[r2SCAN+rVV10] C9H24CoNP2S in P-1: m_e* = 2.10 mₑ
[r²SCAN] monoclinic ordered Ba₀.₅Sr₀.₅In₂O₄ in Pm: m_e* = 0.32 mₑ
[LDA] triclinic C₁₄H₁₄Cl₂N₂OZn in P-1 (remark: doubtful): m_e* = 4.82 mₑ
[PBEsol] monoclinic indium orthoniobate (InNbO₄) in P2/c: m_e* = 1.09 mₑ
[TASK] KBaSb in F-43m: m_e* = 1.32 mₑ
[r2SCAN+U] Ba2Cu2FeF12 in P-1: m_e* = 16.00 mₑ
[r2SCAN+rVV10] tetragonal lutetium oxide bromide (LuOBr) in P4/nmm: m_e* = 0.52 mₑ
[r2SCAN+rVV10] triclinic C₁₃H₁₅ClN₂O₄ in P-1: m_e* = 3.50 mₑ
[r²SCAN] orthorhombic K₄P₂Se₆·4H₂O in Cmce: m_e* = 0.69 mₑ
[r2SCAN+rVV10] cubic FrPaS₃ in Pm-3m: m_e* = 4.10 mₑ
[HSE06] tetragonal Cu₂CaGeSe₄ in I-42m: m_e* = 0.19 mₑ
[r2SCAN+U+rVV10] triclinic C₄H₁₄N₂O₁₀Te₂V₂ in P-1: m_e* = 5.50 mₑ
[PBEsol] tetragonal CuHg₂BS₄ in I-4 (remark: doubtful: the gap is so narrow that the bands may be inverted): m_e* = 0.07 mₑ
[r2SCAN+rVV10] orthorhombic C₄H₆N₈O₄ in Fdd2: m_e* = 9.40 mₑ
[r2SCAN+rVV10] Rb2TiBr2Cl4 in I4/mmm: m_e* = 2.90 mₑ
[r2SCAN+D4] monoclinic C₂₂H₁₈B₂ in P2₁/c, at 4 GPa: m_e* = 1.44 mₑ
[r²SCAN] rhombohedral Cs₂RbRhF₆ in R-3 (remark: doubtful): m_e* = 2.08 mₑ
[r2SCAN+rVV10] orthorhombic Cs₂Cd₃Te₄ in Ibam: m_e* = 0.22 mₑ
[r²SCAN] tetragonal Rb₂RaTa₂O₇ in I4/mmm: m_e* = 0.49 mₑ
[PBEsol] CsRb2Na3P2 in R-3m: m_e* = 0.10 mₑ
[PBEsol] trigonal Zr₃Pt₂NiGe₃ in P3m1, -1% biaxial strain in the (11-20) plane (remark: doubtful): m_e* = 1.18 mₑ
[r²SCAN] GdZn3N3 in P63/mmc: m_e* = 0.17 mₑ
[r2SCAN+rVV10] orthorhombic CsTiCl₅ in Imm2: m_e* = 13.00 mₑ
[r²SCAN] rhombohedral AcSc(BO₃)₂ in R-3: m_e* = 2.90 mₑ
[PBEsol] orthorhombic dimagnesium tricarbide (Mg₂C₃) in Pnnm, at 6 GPa: m_e* = 0.45 mₑ
[r²SCAN] trigonal PbMgS₂ in P3m1, at 2 GPa: m_e* = 0.52 mₑ
[r²SCAN] orthorhombic Cd₂PtO₄ in Pbam: m_e* = 0.29 mₑ
[r²SCAN] rhombohedral CaBi₂GaO₆ in R3: m_e* = 1.80 mₑ
[r2SCAN+rVV10] orthorhombic BaAgScSe₃ in Cmcm: m_e* = 0.88 mₑ
[r²SCAN] monoclinic InGaAl₄N₃P₃ in Cm: m_e* = 0.26 mₑ
[r2SCAN+rVV10] monoclinic Cs₂BaPb₂Se₄ in C2/m: m_e* = 0.38 mₑ
[LDA] trigonal Hf₆N₆TeS₂ in P-31m: m_e* = 0.43 mₑ